First-principles data

According to vdW-DF2, LuTi2Ga4 (I4/mmm, No. 139) has a volume of the unit cell (14 atoms) of 264.8 Å³.
According to SOGGA, KAlTe2 (P4_2/m, No. 84) has a volume of the unit cell (8 atoms) of 366.5 Å³.